Computed values

- GaAsHI (Pmn2_1, no. 31): HSE06+D3 magnetic moment 0.0 μB per atom
- MnHgSe2(11-20) slab (R-3m, no. 166), 8.4 Å thick layer: r²SCAN magnetic moment 0.8 μB per atom
- VNi2Si2 (I4/mmm, no. 139): r²SCAN magnetic moment 0.2 μB per atom
- Li12ZnNb14O42 (P1): r²SCAN magnetic moment 0.0 μB per atom
- Rb2MnBr4 (I4/mmm): HSE (remark: not the ground state) magnetic moment 0.7 μB per atom
- Y2Si2B (Amm2, no. 38): r²SCAN (remark: the magnetic order is undecided) magnetic moment 0.1 μB per atom
- V3C (P6322): r²SCAN magnetic moment 0.0 μB per atom
- LiSm2YTe5 (P2/c, no. 13): r²SCAN (remark: 4f moments left out) magnetic moment 0.0 μB per atom
- Y4AgGa3 (P-1): r²SCAN (remark: the magnetic order is undecided) magnetic moment 0.2 μB per atom
- FePt4CuGa2 (P4/mmm): r²SCAN magnetic moment 0.4 μB per atom
- HfTi6In (Amm2, no. 38): r²SCAN magnetic moment 0.0 μB per atom
- TbCr2Si2C (P4/mmm): r²SCAN (remark: 4f moments left out) magnetic moment 0.0 μB per atom